Computed values

monoclinic Tl2PbHgBr4 (C2/m) by r²SCAN+rVV10 shifted to the HSE06 gap => refractive index (589 nm, 30° from c) 2.49, refractive index at 589 nm for light polarized at 51° to a 2.62, index of refraction along b at a wavelength of 589 nm 2.69
tetragonal CsK2IrO4 (I4/mmm) by r²SCAN shifted to the HSE06 gap => refractive index at 589 nm (E ⊥ c) 2.29, refractive index at 589 nm for light polarized along c 1.73